Simulation summary

Q: What does GGA-PBEsol give for Ga5P2As3 [C2]?
A: The volume of the unit cell is 431.7 Å³ and the number of formula units Z is 2.

Task: estimate the r²SCAN+D4 result for V2O5 [I4/m].
Answer: volume of the unit cell 1704 Å³ and number of formula units Z 16

Q: What does DFT-LDA give for PdCu4 [I4/m]?
A: The volume of the unit cell (10 atoms) is 115.4 Å³.

Q: What does GGA-PBEsol give for HfNb7N8 [Pmmm]?
A: The volume of the unit cell is 169.5 Å³, the number of atoms in the cell is 16 and the volume per atom is 10.60 Å³.

Q: What does r²SCAN+rVV10 give for CsRbAuSb [P2_1/m]?
A: The volume of the unit cell (Z = 2) is 309.4 Å³ and the volume per atom is 38.67 Å³.

Q: What does r²SCAN+rVV10 give for MgOs3B4 [Cmcm]?
A: The volume of the unit cell (32 atoms) is 334.4 Å³ and the volume per atom is 10.45 Å³.

Task: estimate the MACE-MPA-0+D3(BJ) (machine-learned potential) result for K2CaH2Br2 [P4/mmm].
Answer: volume of the unit cell (Z = 1) 191.9 Å³ and volume per atom 27.42 Å³

Task: estimate the HSE result for Cu2NiSiS4 [Fmm2].
Answer: volume of the unit cell 574.4 Å³ and number of atoms in the cell 32

Task: estimate the PET-OMat-S (machine-learned potential) result for LiMg2 [P6_3/mmc].
Answer: volume of the unit cell (6 atoms) 129.4 Å³ and volume per atom 21.56 Å³

Q: What does PET-OMat-S (machine-learned potential) give for AgIn2 [I4/mcm]?
A: The volume of the unit cell (Z = 4) is 304.6 Å³.

Task: estimate the r²SCAN result for Ca3MgGa8O16 [Pm].
Answer: volume of the unit cell (28 atoms) 281.7 Å³

Task: estimate the r²SCAN result for AgGa16Sn7O32 [Cm].
Answer: volume of the unit cell 1632 Å³ and number of formula units Z 2

Task: estimate the HSE result for Mg3Y6Cu2Ni [Cmmm].
Answer: volume of the unit cell (24 atoms) 585.4 Å³ and volume per atom 24.39 Å³

Q: What does GGA-PBE give for CdHgTe2 [P3m1]?
A: The volume of the unit cell is 148.7 Å³ and the number of formula units Z is 1.

Task: estimate the AM05 result for RhZn2Ga [P4/mmm].
Answer: volume of the unit cell 54.19 Å³ and number of atoms in the cell 4

Task: estimate the GGA-PBEsol result for MoNiP2 [P-3m1].
Answer: volume of the unit cell (4 atoms) 52.50 Å³ and volume per atom 13.13 Å³

Task: estimate the r²SCAN result for La4Si4O13 [Pc].
Answer: volume of the unit cell 611.9 Å³, number of atoms in the cell 42 and volume per atom 14.57 Å³

Q: What does r²SCAN give for CaO [P6_3/mmc]?
A: The volume of the unit cell is 110.7 Å³ and the number of formula units Z is 4.

Q: What does GGA-PBE give for Cu [Fm-3m]?
A: The volume of the unit cell is 47.58 Å³ and the number of atoms in the cell is 4.

Task: estimate the r²SCAN result for AlInAsBi [Pmm2].
Answer: volume of the unit cell (4 atoms) 120.2 Å³

Q: What does SevenNet-0 (machine-learned potential) give for In2O3 [Pbcn]?
A: The volume of the unit cell (Z = 4) is 257.2 Å³.

Q: What does GGA-PBEsol give for CsRbAu2H6 [I-4m2]?
A: The volume of the unit cell is 327.3 Å³ and the number of formula units Z is 2.

Q: What does MACE-MPA-0 (machine-learned potential) give for Sr2ZrTiO6 [P4/mmm]?
A: The volume of the unit cell (10 atoms) is 134.9 Å³ and the volume per atom is 13.49 Å³.

Q: What does DFT-LDA give for Al3BP3As [Pmm2]?
A: The volume of the unit cell (Z = 2) is 291.1 Å³.